Simulation summary

| Compound | Symmetry | System | Method | Remark | Result |
|---|---|---|---|---|---|
| rhombohedral Ba2Pt6BAs | R-3m, #166 | - | r²SCAN | - | average interband dielectric loss factor ε″ over the 800–2500 nm band 34 |
| c-BN (001) with a Mg2Cu overlayer | - | - | r2SCAN with HSE06 band edges | this method failed its lab check | electron barrier height 2.50 eV; hole barrier height 3.28 eV |
| tetragonal Pt2Si (diplatinum silicide) | I4/mmm, #139 | (001) surface plane, outermost layer a half layer of Si, subsurface 2 Pt | r²SCAN | - | surface energy γ 1.53 J/m² |
| tetragonal Ti2Mo2Ru | I4/mmm, #139 | - | HSEsol | - | computed VBM–CBM gap 0.00 eV |
| monoclinic TlHgVO5 | C2/c, #15 | - | r²SCAN | - | density-of-states mass of conduction electrons 0.84 m_0; conduction band effective density of states N_c at 300 K 1.9e+19 cm^-3; spacing of the two lowest CBs 1.11 eV; effective mass of a hole (m*_h) 1.7 m_0; valence-band density-of-states effective mass 1.8 m_0; valence band effective density of states N_v at 300 K 6.2e+19 cm^-3 |
| rock salt lead polonide (110) surface | - | outermost layer a half layer of PbPo, subsurface PbPo, from the bulk band edges | HSE | - | surface ionization potential 4.73 eV |
| orthorhombic MgCuP | Pnma, #62 | - | r2SCAN with spin–orbit coupling | The undoped crystal's own electrons and holes change the coefficient by 10 μV/K or more up to 10¹⁸ per cm³ at 300 K, up to 10¹⁹ at 600 K and up to 10²⁰ at 900 K, and the second set's often at heavier doping and lower temperature too. Those values, of which some even have their sign reversed, hang on the gap, and on giving electrons and holes the same relaxation time. r2SCAN usually makes a gap too narrow. HSE06 gives these bands a gap of 0.50 eV | 300 K intrinsic carrier concentration 2.9e+17 cm^-3; 600 K intrinsic carrier concentration 5.8e+18 cm^-3; 900 K intrinsic carrier concentration 2.1e+19 cm^-3 |
| rhombohedral Ti2CBi | R-3m, #166 | - | r²SCAN | - | ΔH_f -0.59 eV/atom |
| hexagonal W3B2C2 (10-10) surface | P63/mmc, #194 | - | r²SCAN | - | vacuum work function 4.81 eV |
| NbAu | Cmme | - | PET-MAD-S 1.6 (machine-learned potential) | - | bulk elastic modulus 138 GPa |
| cubic RhF3 (rhodium(III) fluoride) | Fd-3m, #227 | - | r²SCAN | - | density-of-states mass of conduction electrons 5.2 m_0; conduction band effective density of states N_c at 300 K 3e+20 cm^-3; spacing of the two lowest CBs 0.00 eV; effective mass of a hole (m*_h) 4.8 m_0; valence-band density-of-states effective mass 15 m_0; valence band effective density of states N_v at 300 K 1.4e+21 cm^-3 |
| AlAsP (P fraction 0.4375)/In0.25Al0.75As0.25P0.75 on GaAs(001) | - | - | HSE06 with spin–orbit coupling | - | conduction band offset (second layer relative to the first layer) 0.086 eV; valence band offset (first layer relative to the second layer) -0.002 eV; computed energy gap of the first layer 1.914 eV; computed energy gap of the second layer 1.998 eV |